Calculated properties

| Formula | Space group | Functional | Result |
|---|---|---|---|
| Cs2Th(PO4)2 | I41/amd, tetragonal | r²SCAN | principal EFG component Vzz at the Cs site 18.5 ×10²¹ V/m²; asymmetry parameter of the electric field gradient at Cs 0.85; modulus of the cesium nuclear quadrupole coupling e²Qq/h 1.53 MHz; highest ν_NQR(Cs) 0.303 MHz; principal EFG component Vzz at the Th site -3.48 ×10²¹ V/m²; asymmetry parameter of the electric field gradient at Th 0.00 |
| Mg2Nb2MoO8 | C2/c, monoclinic | r2SCAN+U | principal EFG component Vzz at the Mg site 1.77 ×10²¹ V/m²; asymmetry parameter of the electric field gradient at Mg 0.73; modulus of the magnesium nuclear quadrupole coupling e²Qq/h 8.50 MHz; highest ν_NQR(Mg) 2.35 MHz; principal EFG component Vzz at the Nb site -5.41 ×10²¹ V/m²; asymmetry parameter of the electric field gradient at Nb 0.43 |
| Hf4AuInC2 | P-6m2, hexagonal | r²SCAN | principal EFG component Vzz at the In site -26.8 ×10²¹ V/m²; asymmetry parameter of the electric field gradient at In 0.00; modulus of the indium nuclear quadrupole coupling e²Qq/h 501 MHz; highest ν_NQR(In) 83.5 MHz; asymmetry parameter of the electric field gradient at C 0.00 |
| Mn5Pt6Ga | Immm, orthorhombic | r²SCAN | principal EFG component Vzz at the Ga site -1.64 ×10²¹ V/m²; asymmetry parameter of the electric field gradient at Ga 0.49; modulus of the gallium nuclear quadrupole coupling e²Qq/h 6.76 MHz; highest ν_NQR(Ga) 3.51 MHz |